1. 1T-Nb2CS2: PBEsol+DMFT electronic heat capacity coefficient γ 3.450 mJ/(mol K²)
2. lanthanum silver aluminum germanide LaAgAl4Ge2 (R-3m, rhombohedral): r²SCAN energy above hull 0.0 meV/atom, cohesive energy 3.97 eV/atom, states at Fermi level 0.20 per eV per atom, unenhanced Sommerfeld coefficient 3.84 mJ/(mol K²), density 4.96 g/cm³
3. palladium indium silicide Pd5InSi (P4/mmm, tetragonal): r²SCAN energy above hull 0.0 meV/atom, cohesive energy 4.55 eV/atom, states at Fermi level 0.27 per eV per atom, unenhanced Sommerfeld coefficient 4.48 mJ/(mol K²), density 10.23 g/cm³
4. CuAl with Pt substituted for 4 of the 10 Cu atoms and Bi for 1 of the 10 Al atoms: r²SCAN (remark: it fails the test of stability) volume change on forming from the elements -1.76 %, heat of formation -0.515 eV/atom, energy above competing phases 0.13 eV/atom